Simulation summary

C₁₄H₁₃BN₆ORuS (space group P-1) was studied in r2SCAN+rVV10, where its volume equals 10.7 Å³/atom. Within HSE, Ag₃SbS₄ (space group Pmn2₁) is found to have a volume of 24.6 Å³/atom.